Calculated properties

DFT (r2SCAN) predicts that LaPdGe2 in #63 has a PDOS(EF) of lanthanum 5d orbitals per eV per atom of La of 0.39, a PDOS(EF) of lanthanum 4f orbitals per eV per atom of La of 0.076, a PDOS(EF) of palladium 4d orbitals per eV per atom of Pd of 0.21, a PDOS(EF) of germanium 4s orbitals per eV per atom of Ge of 0.041 and a PDOS(EF) of germanium 4p orbitals per eV per atom of Ge of 0.26.